Ag2TaSbO6 [Fm-3m] by r2SCAN + spin-orbit coupling → spin splitting of the valence band 0.00 meV, linear-in-k valence-band spin-splitting parameter 0.00 eV Å, conduction-band spin splitting Δc 0.00 meV, spin-splitting coefficient αCB 0.00 eV Å